{"formula": "Na2SnS2Te", "sg": "Imm2", "case": "on the lattice of Ag2SnS2Te", "xc": "DFT (PBEsol)", "electron effective mass m* [m₀]": 0.24}
{"formula": "Mn5Co", "sg": "P-62m", "xc": "DFT (PBEsol)", "lowest zone-center optical phonon frequency (negative if imaginary) [1/cm]": 186.3, "spectral reflectance at 589 nm [%]": 72.53, "index of refraction n for 589 nm light": 4.949}
{"formula": "Ca2MgPt2(101) surface", "sg": "Immm, #71", "case": "a half-occupied layer of Mg termination above Ca", "xc": "DFT (r2SCAN)", "mean tensile surface stress (τ11 + τ22)/2 [N/m]": 1.5}
{"formula": "Ni2Sb2Sr", "sg": "I4/mmm, #139", "xc": "DFT (r2SCAN)", "n(Ni 3d) per atom summed over filled states": 9.0, "normalized first moment of the occupied Ni 3d projected density of states about EF [eV]": -1.80, "n(Sb 5s) per atom summed over filled states": 1.7, "normalized first moment of the occupied Sb 5s projected density of states about EF [eV]": -10.11, "n(Sb 5p) per atom summed over filled states": 3.9, "normalized first moment of the occupied Sb 5p projected density of states about EF [eV]": -3.65}
{"formula": "Ge6NbTa2", "sg": "C222, #21", "xc": "DFT (r2SCAN)", "DOS at the Fermi level [per eV per atom]": 0.42}
{"formula": "K4PaNb3O12", "sg": "Im-3m", "xc": "DFT (r2SCAN)", "Nb quadrupolar asymmetry parameter ηQ": 0.00, "Nb quadrupolar coupling constant CQ (absolute value) [MHz]": 74.3, "highest Nb NQR frequency [MHz]": 12.4}
{"formula": "Cd4Mg2SSe5", "sg": "P1, #1", "xc": "DFT (r2SCAN)", "hole conductivity effective mass (directional harmonic mean) [m₀]": 0.423, "GH [GPa]": 16.04, "E_Hill [GPa]": 43.69, "alloy formation enthalpy from the P31m parent compounds Cd6SSe5 and Mg6SSe5 [meV/atom]": 2.716, "νH": 0.362, "isotropic aggregate VP [km/s]": 3.981}
{"formula": "Ag3Ga2Sc2", "sg": "Cmmm, #65", "xc": "DFT (r2SCAN)", "incompressibility [GPa]": 87}
{"formula": "Pr2PtO4", "sg": "Cmce", "xc": "DFT (r2SCAN)", "b-axis electron effective mass [m₀]": 1.4, "me* along c [m₀]": 1.4}
{"formula": "AlBiO6Sr3", "sg": "P2_1/c, #14", "case": "evaluated at temperature T = 600 K", "xc": "DFT (r2SCAN)", "50% thermal conductivity accumulation frequency [1/cm]": 53, "90% thermal conductivity accumulation frequency [1/cm]": 476}
{"formula": "Ag2CuAsO4", "sg": "P1", "xc": "r2SCAN + SOC", "remark": "The undoped crystal's own electrons and holes change the coefficient by 10 μV/K or more up to 10¹⁸ per cm³ at 300 K, up to 10²⁰ at 600 K and up to 10²¹ at 900 K, and the second set's often at heavier doping and lower temperature too. Those values, of which some even have their sign reversed, hang on the gap, and on giving electrons and holes the same relaxation time. r2SCAN usually makes a gap too narrow. HSE06 gives these bands a gap of 1.07 eV", "S (undoped, 300 K) [uV/K]": -328, "S (undoped, 600 K) [uV/K]": -214, "S (undoped, 900 K) [uV/K]": -183}
{"formula": "Ag2CdSe2SnTe2", "sg": "Fmm2, #42", "xc": "HSE06 + SOC", "intrinsic c-axis thermopower at 300 K [uV/K]": -458, "intrinsic c-axis thermopower at 600 K [uV/K]": -264, "intrinsic c-axis thermopower at 900 K [uV/K]": -206}